First-principles data

| Crystal | Symmetry | Functional | Mean Bader basin volume (Co) [Å³] | Mean Bader basin volume (Ti) [Å³] | Mean Bader basin volume (P) [Å³] | Mean Bader basin volume (O) [Å³] |
|---|---|---|---|---|---|---|
| Co3Ti(PO4)4 | Pm | r²SCAN+U | 8.6 | 7.1 | 2.8 | 14.3 |